DFT results

Calculations on KCuNiSe₃ (P2₁/m) with r²SCAN yield an E above hull of 58 meV atom⁻¹, a cohesive energy (E_coh) of 3.38 eV atom⁻¹, an electronic density of states at the Fermi level N(E_F) of 0.36 per eV per atom, a bare Sommerfeld coefficient of 5.04 mJ/(mol K²) and a ρ of 4.96 g/cm^3. Calculations on Hf₂Ni₃P₃ (Pnma) with r²SCAN yield an E above hull of 0.0 meV atom⁻¹, a cohesive energy (E_coh) of 5.67 eV atom⁻¹, an electronic density of states at the Fermi level N(E_F) of 0.43 per eV per atom, a bare Sommerfeld coefficient of 8.16 mJ/(mol K²), a ρ of 9.53 g/cm^3 and a formation energy per atom including spin-orbit coupling of -1.061 eV atom⁻¹. With r²SCAN, we obtain for La₂Pd₃Ge₃ (Pmmn) an E above hull of 0.0 meV atom⁻¹, a cohesive energy (E_coh) of 4.92 eV atom⁻¹, an electronic density of states at the Fermi level N(E_F) of 0.54 per eV per atom, a bare Sommerfeld coefficient of 10.16 mJ/(mol K²) and a ρ of 8.14 g/cm^3. With r²SCAN, we obtain for MgAu₂ (Cmcm) an E above hull of 4 meV atom⁻¹, a cohesive energy (E_coh) of 3.33 eV atom⁻¹, an electronic density of states at the Fermi level N(E_F) of 0.25 per eV per atom, a bare Sommerfeld coefficient of 1.77 mJ/(mol K²), a ρ of 13.31 g/cm^3 and a formation energy per atom including spin-orbit coupling of -0.483 eV atom⁻¹. Calculations on Sc5Au6Al (Immm) with r²SCAN yield an E above hull of 49 meV atom⁻¹, a cohesive energy (E_coh) of 4.49 eV atom⁻¹, an electronic density of states at the Fermi level N(E_F) of 0.52 per eV per atom, a bare Sommerfeld coefficient of 14.9 mJ/(mol K²), a ρ of 10.59 g/cm^3 and a formation energy per atom including spin-orbit coupling of -0.837 eV atom⁻¹. With r²SCAN, we obtain for Ca₂Cu₉Zn₃ (C222) an E above hull of 51 meV atom⁻¹, a cohesive energy (E_coh) of 3.22 eV atom⁻¹, an electronic density of states at the Fermi level N(E_F) of 0.36 per eV per atom, a bare Sommerfeld coefficient of 11.8 mJ/(mol K²) and a ρ of 6.98 g/cm^3. With r²SCAN, we obtain for Zr5PdSb3 (P63/mcm) an E above hull of 0.0 meV atom⁻¹, a cohesive energy (E_coh) of 5.30 eV atom⁻¹, an electronic density of states at the Fermi level N(E_F) of 0.60 per eV per atom, a bare Sommerfeld coefficient of 12.78 mJ/(mol K²), a ρ of 8.08 g/cm^3 and a formation energy per atom including spin-orbit coupling of -0.832 eV atom⁻¹. Calculations on Ti4NbNi4P4 (I4/m) with r²SCAN yield an E above hull of 0.0 meV atom⁻¹, a cohesive energy (E_coh) of 5.48 eV atom⁻¹, an electronic density of states at the Fermi level N(E_F) of 0.74 per eV per atom, a bare Sommerfeld coefficient of 22.8 mJ/(mol K²) and a ρ of 6.38 g/cm^3. Calculations on CaY₂Au₃ (P4/mmm) with r²SCAN yield an E above hull of 33 meV atom⁻¹, a cohesive energy (E_coh) of 4.32 eV atom⁻¹, an electronic density of states at the Fermi level N(E_F) of 0.59 per eV per atom, a bare Sommerfeld coefficient of 8.28 mJ/(mol K²), a ρ of 9.62 g/cm^3 and a formation energy per atom including spin-orbit coupling of -0.915 eV atom⁻¹. With r²SCAN, we obtain for B2 RhZn an E above hull of 0.0 meV atom⁻¹, a cohesive energy (E_coh) of 3.89 eV atom⁻¹, an electronic density of states at the Fermi level N(E_F) of 0.47 per eV per atom, a bare Sommerfeld coefficient of 2.20 mJ/(mol K²) and a ρ of 10.5 g/cm^3. Calculations on Ca₂ScRh₅B₂ (P4/mbm) with r²SCAN yield an E above hull of 36 meV atom⁻¹, a cohesive energy (E_coh) of 5.45 eV atom⁻¹, an electronic density of states at the Fermi level N(E_F) of 0.36 per eV per atom, a bare Sommerfeld coefficient of 8.4 mJ/(mol K²) and a ρ of 7.50 g/cm^3. With r²SCAN, we obtain for Pd2RhO6 (P42/mnm) an E above hull of 31 meV atom⁻¹, a cohesive energy (E_coh) of 4.00 eV atom⁻¹, an electronic density of states at the Fermi level N(E_F) of 0.38 per eV per atom, a bare Sommerfeld coefficient of 8.10 mJ/(mol K²) and a ρ of 7.14 g/cm^3.